Simulation summary

| formula | symmetry | theory | result |
|---|---|---|---|
| orthorhombic PtSi | Pnma | vdW-DF-cx | volume of the unit cell 120.3 Å³; number of formula units Z 4 |
| monoclinic Mo₃WP₆Sb₂ | #8 | r2SCAN | unit-cell volume 394.2 Å³; number of formula units Z 2 |
| tetragonal NiLaCa₂Ba | #123 | CHGNet 0.3.0 (machine-learned potential) | unit cell volume 188.5 Å³; number of formula units Z 1; volume per atom 37.70 Å³ |
| tetragonal Ga₃InAs₄ | #115 | PET-MAD-S 1.6 (machine-learned potential) | cell volume (8 atoms) 193.5 Å³ |
| CuHg2GaSe3S | Cm | r2SCAN | cell volume V (Z = 2) 394.1 Å³; volume per atom 24.63 Å³ |
| Ge4SiC5 | Cm | r2SCAN | unit cell volume (20 atoms) 236.6 Å³; volume per atom 11.83 Å³ |
| triclinic SnGa₇Cu₁₆B₈PS₃₁ | #1 | r2SCANh | cell volume V 1052 Å³; number of formula units Z 1; volume per atom 16.44 Å³ |
| tetragonal Ga₂Pt₇Mn₆ | #107 | r2SCAN | volume of the conventional unit cell (Z = 2) 459.9 Å³; volume per atom 15.33 Å³ |